formula	symmetry	system	method	remark	result
YAgSe$_{2}$	P2$_{1}$2$_{1}$2$_{1}$	Mg atom occupying an Y lattice site, in the growth limit that most favours this defect	r2SCAN with HSE06 band edges	-	defect formation energy E^f for a mid-gap Fermi level -0.09 eV
C20H20CoN6O10	P-1	-	r2SCAN+rVV10	-	net spin moment 0.05 Bohr magnetons per atom
PdAu$_{3}$Ga$_{3}$	C2/m	-	DFT-r2SCAN	-	ħω_p 4.12 eV; √⟨v_F²⟩ 6.97 ×10⁵ m/s; ρ$_{0λ}$ product 21.9 ×10⁻¹⁶ Ω m²; ω$_{p}$,min 3.81 eV; maximum plasma frequency 4.60 eV; ρ$_{0λ}$ along the best axis 18.6 ×10⁻¹⁶ Ω m²
Sc$_{3}$Co$_{2}$Cd	P4/mmm	-	DFT-r2SCAN	-	largest sphere-integrated spin magnetic moment 1.33 μB
NaScAg$_{2}$Cl$_{6}$	R3	-	optPBE-vdW	doubtful	elastic constant C$_{13}$ 20.09 GPa; elastic constant C$_{33}$ 29.37 GPa; elastic constant C$_{44}$ 10.84 GPa; isotropic Poisson ratio (VRH) 0.344; longitudinal wave velocity of the polycrystalline aggregate 3.506 km s⁻¹; v$_{t}$ (polycrystal) 1.708 km s⁻¹
Cs2TlP	Imm2	-	r2SCAN+rVV10	-	electron band mass 0.84 m₀
Ti$_{4}$Mn	I4/m	-	DFT-r2SCAN	-	ρ$_{calc}$ 5.25 g/cc; crystal binding energy relative to isolated atoms 4.43 eV per atom; DOS(E$_{F}$) 1.068 per eV per atom
Ag$_{2}$GeTe$_{3}$	Cmc2$_{1}$	(010) slab, 11.4-Å-thick slab	PBEsol+D3(BJ)	doubtful: it includes the strain energy of another functional's geometry	surface energy per unit area 0.47 J m-2
Sr$_{2}$FeCrO$_{6}$	P1	-	r2SCAN+U	-	bulk modulus 144 GPa
K$_{2}$MgRuH$_{6}$	P-3m1	temp. 300 K	DFT-r2SCAN	-	frequency at 50% cumulative lattice thermal conductivity 67 1/cm; frequency at 90% cumulative lattice thermal conductivity 177 1/cm
CdS (cadmium sulphide)	P6$_{3}$mc	P atom occupying a S lattice site, 2a site (0, 0, 0.19), most favorable growth conditions for the defect	r2SCAN+rVV10 with HSE06 band edges	-	defect formation energy E^f for a mid-gap Fermi level 1.19 eV
La6TeO12	R-3	-	DFT-r2SCAN	-	average phonon frequency of the La atoms 141 1/cm; average phonon frequency of the Te atoms 243 1/cm; average phonon frequency of the O atoms 372 1/cm
TiNi$_{2}$	Fd-3m	-	PET-OMat-S (machine-learned potential)	-	longitudinal wave velocity of the polycrystalline aggregate 6.436 km s⁻¹; v$_{t}$ (polycrystal) 3.516 km s⁻¹; θ$_{D}$ from elastic constants 503.5 K
FeCoGa$_{2}$	I4/mmm	-	DFT-r2SCAN	-	Co–Ga nearest-neighbor distance 2.52 Å; Fe–Ga nearest-neighbor distance 2.52 Å
CsSnH	P2$_{1}$/m	-	DFT-r2SCAN	-	calculated lowest direct bandgap 0.974 eV
ZrPb	Cmcm	-	DFT-HSE06	-	wavenumber of the lowest-lying optical phonon at the Brillouin zone centre (negative if imaginary) 18.86 1/cm
Hf$_{4}$In$_{2}$BN	P-3m1	-	DFT-r2SCAN	-	G-modulus 87.4 GPa; elastic modulus 214 GPa; negative ratio of transverse to axial strain 0.22; ρ$_{calc}$ 11.3 g/cc; bulk modulus −V(∂P/∂V) 130 GPa; A$_{U}$ 0.00
Cs2Pb2TeS2	C2/m	-	r2SCAN with spin–orbit coupling	-	spin splitting of the valence band 0.00 meV; k-linear spin-splitting coefficient of the valence band 0.00 eV Å; CB spin splitting 0.00 meV; conduction-band spin-splitting constant α 0.00 eV Å
Ta3Ru5B2	P4/mbm	electrons	HSE06 with spin–orbit coupling	-	highest power factor normalised by the relaxation time at room temperature 0.56 ×10¹⁰ W/(m K² s); highest power factor normalised by the relaxation time at 600 K 1.4 ×10¹⁰ W/(m K² s); highest power factor normalised by the relaxation time at 900 K 1.6 ×10¹⁰ W/(m K² s)
MnCoNi$_{14}$	Amm2	-	DFT-r2SCAN	-	ħω_p 5.54 eV; √⟨v_F²⟩ 3.49 ×10⁵ m/s; ρ$_{0λ}$ product 8.24 ×10⁻¹⁶ Ω m²; ω$_{p}$,min 5.08 eV; maximum plasma frequency 5.80 eV; ρ$_{0λ}$ along the best axis 7.08 ×10⁻¹⁶ Ω m²
GeSb$_{2}$Te$_{4}$(0001) on top of SrMg$_{2}$Sb$_{2}$(0001)	-	-	r2SCAN+rVV10	-	work of separation per unit area 0.41 J m-2; shortest film–substrate distance 3.04 Å
FeGe2	Fm-3m	-	r2SCAN with spin–orbit coupling	-	orbital moment μ$_{L}$ of Fe for spins parallel to the c axis 0.059 μB; iron orbital moment m$_{orb}$ for S ∥ a 0.056 μB
ScCuBeP$_{2}$	P3m1	-	DFT-r2SCAN	-	ρλ along the worst axis 195 ×10⁻¹⁶ Ω m²
Cd$_{4}$Te$_{3}$S	Pmm2	n-type conduction	HSE06 with spin–orbit coupling	-	highest power factor normalised by the relaxation time at room temperature 1.3 ×10¹⁰ W/(m K² s); highest power factor normalised by the relaxation time at 600 K 3.6 ×10¹⁰ W/(m K² s); highest power factor normalised by the relaxation time at 900 K 6.4 ×10¹⁰ W/(m K² s)
Mo$_{3}$Os/F-terminated diamond(110) stack	-	-	r2SCAN with HSE06 band edges	this method failed its lab check	φ$_{Bn}$ 0.38 eV; φ$_{Bp}$ 4.92 eV
CoP$_{2}$O$_{7}$	P-1	-	r2SCAN+U	-	C11 201 GPa; C12 43.2 GPa; C13 48.9 GPa; C22 133 GPa; C23 64.2 GPa; C33 127 GPa
Na$_{6}$PbO$_{5}$	I4mm	-	DFT-r2SCAN	-	highest polar longitudinal optical phonon frequency 566 1/cm
SrGeS$_{2}$	Pm	-	DFT (LDA)	-	calculated band gap E$_{g}$ 0.80 eV
Pd$_{2}$CuZn	Fm-3m	-	DFT-r2SCAN	-	absorption cross section per particle volume (C$_{abs}$/V) for a small sphere immersed in water, 400 to 700 nm 21 μm²/μm³; absorption cross section per particle volume (C$_{abs}$/V) for a small sphere immersed in water, 700 to 1350 nm 5.1 μm²/μm³
CaP$_{2}$S$_{6}$	C2/c	-	DFT-r2SCAN	-	hole effective mass along [10−1] 0.86 m₀; effective hole mass along a direction tilted 23° from the normal to the a–b plane 4.1 m₀; m*$_{h}$,b 5.4 m₀
MgGe2O3	Pnma	-	AMSET without the carriers' screening of phonons (r2SCAN's bands fitted to HSE06's, with spin-orbit coupling)	-	μ$_{p}$ at 600 K from AMSET 3 cm²/Vs; S (AMSET, p = 10¹⁹ cm⁻³, T = 600 K) 409 μV/K; hole mobility μ$_{h}$ at 600 K along the second-highest-mobility axis (AMSET) 2 cm²/Vs; polar optical phonon scattering rate of holes in the pure crystal at 600 K 533.5 per ps
Sc3ZnGa2	P4/mmm	Si substituting for Ga, 1 in 8	DFT-r2SCAN	-	density of states within about 0.4 eV of the Fermi energy 0.513 states/eV per atom